DFT results

1. Cu2BaO3 (Cmmm): SevenNet-0 (machine-learned potential) unit-cell volume (Z = 2) 185.4 Å³
2. Ga5Rh9Ca4 (R-3m): r²SCAN unit-cell volume (hexagonal axes, 54 atoms) 931.5 Å³